Simulation summary

r2SCAN run on HfRu5V4 [P4/mmm] finished: plasma frequency = 3.72 eV, rms Fermi velocity = 2.91 ×10⁵ m/s, resistivity times mean free path = 11.9 ×10⁻¹⁶ Ω m², lowest plasma frequency = 2.06 eV, highest plasma frequency = 4.31 eV, resistivity times mean free path along best axis = 8.96 ×10⁻¹⁶ Ω m²
r2SCAN run on Zr3ZnN [Pm-3m] finished: plasma frequency = 3.55 eV, rms Fermi velocity = 4.38 ×10⁵ m/s, resistivity times mean free path = 17.3 ×10⁻¹⁶ Ω m²
r2SCAN+rVV10 run on BaTe3V [Cmc21] finished: plasma frequency = 1.03 eV, rms Fermi velocity = 2.17 ×10⁵ m/s, resistivity times mean free path = 114 ×10⁻¹⁶ Ω m², lowest plasma frequency = 0.99 eV, highest plasma frequency = 1.10 eV, resistivity times mean free path along best axis = 102 ×10⁻¹⁶ Ω m²
r2SCAN run on CCaPdRh2 [P4/mmm] finished: plasma frequency = 3.41 eV, rms Fermi velocity = 6.11 ×10⁵ m/s, resistivity times mean free path = 27.6 ×10⁻¹⁶ Ω m², lowest plasma frequency = 3.06 eV, highest plasma frequency = 3.56 eV, resistivity times mean free path along best axis = 23.7 ×10⁻¹⁶ Ω m²
r2SCAN run on GeMgZn [P4/nmm] finished: plasma frequency = 4.23 eV, rms Fermi velocity = 7.44 ×10⁵ m/s, resistivity times mean free path = 21.7 ×10⁻¹⁶ Ω m², lowest plasma frequency = 3.20 eV, highest plasma frequency = 4.66 eV, resistivity times mean free path along best axis = 18.6 ×10⁻¹⁶ Ω m²
r2SCAN run on CoLa4Pd [C2/c] finished: plasma frequency = 1.92 eV, rms Fermi velocity = 2.18 ×10⁵ m/s, resistivity times mean free path = 31.6 ×10⁻¹⁶ Ω m², lowest plasma frequency = 1.70 eV, highest plasma frequency = 2.06 eV, resistivity times mean free path along best axis = 27.5 ×10⁻¹⁶ Ω m²
r2SCAN run on YScGa6 [P-6m2] finished: plasma frequency = 4.60 eV, rms Fermi velocity = 7.49 ×10⁵ m/s, resistivity times mean free path = 18.3 ×10⁻¹⁶ Ω m², lowest plasma frequency = 3.70 eV, highest plasma frequency = 6.02 eV, resistivity times mean free path along best axis = 10.9 ×10⁻¹⁶ Ω m²
r2SCAN run on GaSnGe2 [I-42d] finished: plasma frequency = 5.03 eV, rms Fermi velocity = 7.19 ×10⁵ m/s, resistivity times mean free path = 15.9 ×10⁻¹⁶ Ω m², lowest plasma frequency = 5.00 eV, highest plasma frequency = 5.08 eV, resistivity times mean free path along best axis = 15.6 ×10⁻¹⁶ Ω m²
r2SCAN run on CaPPt [P-6m2] finished: plasma frequency = 5.57 eV, rms Fermi velocity = 7.67 ×10⁵ m/s, resistivity times mean free path = 13.5 ×10⁻¹⁶ Ω m², lowest plasma frequency = 2.33 eV, highest plasma frequency = 6.62 eV, resistivity times mean free path along best axis = 10.2 ×10⁻¹⁶ Ω m²
r2SCAN run on BaPt8Sr3 [R3m] finished: plasma frequency = 3.89 eV, rms Fermi velocity = 4.52 ×10⁵ m/s, resistivity times mean free path = 15.9 ×10⁻¹⁶ Ω m², lowest plasma frequency = 3.82 eV, highest plasma frequency = 4.02 eV, resistivity times mean free path along best axis = 14.5 ×10⁻¹⁶ Ω m²
r2SCAN run on S5Y6Zn [C2/m] finished: plasma frequency = 3.30 eV, rms Fermi velocity = 5.40 ×10⁵ m/s, resistivity times mean free path = 25.1 ×10⁻¹⁶ Ω m², lowest plasma frequency = 3.22 eV, highest plasma frequency = 3.39 eV, resistivity times mean free path along best axis = 23.9 ×10⁻¹⁶ Ω m²
r2SCAN run on AsBCrO [Pmc21] finished: plasma frequency = 2.40 eV, rms Fermi velocity = 4.33 ×10⁵ m/s, resistivity times mean free path = 44.1 ×10⁻¹⁶ Ω m², lowest plasma frequency = 0.85 eV, highest plasma frequency = 3.96 eV, resistivity times mean free path along best axis = 18.4 ×10⁻¹⁶ Ω m²